Computed values

compound, symmetry, functional, remark, result
KCs2As, P4/mmm, DFT-PBE, -, unit cell volume (4 atoms) 343.2 Å³
Sc2Pd2LiAu, Amm2, DFT-r2SCAN, -, cell volume V 206.8 Å³; number of formula units Z 2
CuPdCa2, Fm-3m, revTPSS, -, cell volume 344.2 Å³; number of formula units Z 4; volume per atom 21.51 Å³
Rb2HPO4, P21, DFT-r2SCAN, -, unit cell volume (Z = 2) 265.6 Å³
Hg2Ca3AsP3, Cm, DFT-PBEsol, -, unit cell volume 394.0 Å³; number of atoms in the cell 18
Ti2NbO2N3, Cmc21, DFT-r2SCAN, -, unit-cell volume 380.2 Å³; number of atoms in the cell 32
NaTi2N3, Cmcm, DFT-r2SCAN, -, unit cell volume (Z = 4) 292.6 Å³
LuSBr, Pnma, r²SCANh, -, unit cell volume 338.0 Å³; number of formula units Z 4
yttrium diselenide, P4/nmm, DFT-PBEsol, -, unit cell volume (Z = 2) 132.2 Å³; volume per atom 22.04 Å³
ZnAu2CuSc4, R-3m, DFT-r2SCAN, -, cell volume V (hexagonal axes) 445.9 Å³; number of atoms in the cell 24
NbSI2, C2, DFT (LDA), -, unit cell volume (16 atoms) 467.4 Å³
silver monobromide, P-3m1, DFT-HSE06, -, cell volume 322.8 Å³; number of atoms in the cell 12
Bi2ZnTiO6, I4mm, rev-vdW-DF2, -, conventional cell volume (20 atoms) 269.2 Å³; volume per atom 13.46 Å³
IrLaSi3, I4mm, DFT (LDA), -, unit cell volume (10 atoms) 175.9 Å³; volume per atom 17.59 Å³
B2 AuY, Pm-3m, PET-OMAD-S (machine-learned potential), -, cell volume 44.64 Å³; number of atoms in the cell 2
NbTaO5, Pm, PET-MAD-S 1.6+D3(BJ) (machine-learned potential), -, volume of the conventional unit cell 96.06 Å³; number of formula units Z 1; volume per atom 13.72 Å³
Ca3Cu12FeSn16O48, Cm, DFT-HSE06, -, unit cell volume (Z = 2) 1794 Å³
LuRbO2, R-3m, DFT-r2SCAN, -, cell volume (hexagonal axes) 194.9 Å³; number of atoms in the cell 12; volume per atom 16.24 Å³
TaScBa2O6, P4/mmm, SevenNet-l3i5 (machine-learned potential), -, volume of the unit cell 144.6 Å³; number of formula units Z 1; volume per atom 14.46 Å³
TiPb2O5, Pc, r²SCAN+rVV10, -, volume of the unit cell 1049 Å³; number of atoms in the cell 80
AlInMgSiAs4, I-4, DFT-HSE06, -, unit cell volume 390.9 Å³; number of formula units Z 2
WTeO6, Cmmm, DFT-PBEsol, -, unit cell volume 708.8 Å³; number of atoms in the cell 48
AsNbO4, Pnna, DFT-PBE, -, cell volume V 334.4 Å³; number of formula units Z 4
NbTa2Se6H3, Cm, r²SCAN+D3(BJ), -, cell volume 403.8 Å³; number of formula units Z 2; volume per atom 16.82 Å³
Hf2CaBaO6, Amm2, DFT-PBEsol, -, unit cell volume 278.2 Å³; number of formula units Z 2
Al3Cu2, R-3m, EAM (force field), doubtful: it relaxed to a cell whose proportions differ from the given one's by over 8%, volume of the conventional unit cell (hexagonal axes) 222.9 Å³; number of formula units Z 3
Ni9Pd3CoMn2, Cm, DFT-PBEsol, -, cell volume V (Z = 2) 348.3 Å³
MoKCl3, C2/c, r²SCAN+U, -, cell volume 582.8 Å³; number of formula units Z 4
RbNaLi2Cl6, Pmm2, MACE-MPA-0+D3(BJ) (machine-learned potential), doubtful: it relaxed to a cell whose proportions differ from the given one's by over 8%, unit cell volume 236.1 Å³; number of atoms in the cell 10
zirconium nickel stannide, Pnma, DFT-r2SCAN, -, unit cell volume 215.3 Å³; number of formula units Z 4; volume per atom 17.94 Å³
ReTaTe4, Amm2, r²SCAN+rVV10, -, unit cell volume 319.5 Å³; number of atoms in the cell 12
SnCs2BrClI2, C2/m, DFT-PBEsol, -, volume of the conventional unit cell 602.5 Å³; number of atoms in the cell 14; volume per atom 43.04 Å³